DFT results

Co1 Fe3 Rh4 [#229]
functional: DFT (r2SCAN)
cell volume V (Z = 2): 213.0 Å³

KBaBi [F-43m]
functional: DFT (r2SCAN)
cell volume V: 586.9 Å³
number of atoms in the cell: 12

Al2SnSi3O11 [P1]
functional: r2SCAN+D3(BJ)
unit-cell volume (17 atoms): 224.4 Å³

Ag1 S4 Sn2 Y1 [#10]
functional: DFT (PBEsol)
unit cell volume (8 atoms): 177.7 Å³
volume per atom: 22.21 Å³

NbGeSb [P4/nmm]
functional: revTPSS
unit-cell volume: 113.3 Å³
number of atoms in the cell: 6
volume per atom: 18.88 Å³

CuZnCoFeS4 [P-421m]
functional: r2SCAN+rVV10
volume of the conventional unit cell: 291.7 Å³
number of formula units Z: 2

LiAgSe [F-43m]
functional: MACE-MPA-0 (machine-learned potential)
conventional cell volume (Z = 4): 247.0 Å³

Co4 Ge1 Si3 Y4 [#107]
functional: PET-OMat-S (machine-learned potential)
unit cell volume: 422.7 Å³
number of formula units Z: 2

Co6 Mo1 Ti1 [#187]
functional: DFT (r2SCAN)
unit cell volume (8 atoms): 89.15 Å³
volume per atom: 11.14 Å³

La4N3HF2 [Pm]
functional: PET-MAD-S 1.6 (machine-learned potential)
volume of the unit cell (Z = 1): 173.5 Å³

Cu2InAlSe3S [P1]
functional: DFT (r2SCAN)
conventional cell volume (8 atoms): 177.4 Å³

Al2 Mg1 Se4 [#166]
functional: DFT (r2SCAN)
unit cell volume (hexagonal axes, 21 atoms): 517.6 Å³
volume per atom: 24.65 Å³

TiNiGa [P-62m]
functional: DFT (r2SCAN)
cell volume: 122.5 Å³
number of formula units Z: 3

Cl2 Hf1 Se2 [#12]
functional: r2SCAN+rVV10
cell volume V (20 atoms): 489.0 Å³
volume per atom: 24.45 Å³

Pb1 Sr2 [#12]
functional: DFT (r2SCAN)
volume of the conventional unit cell: 1373 Å³
number of formula units Z: 12
volume per atom: 38.15 Å³

O4 Ti1 V1 [#113]
functional: DFT (PBEsol)
cell volume V (Z = 2): 119.8 Å³
volume per atom: 9.980 Å³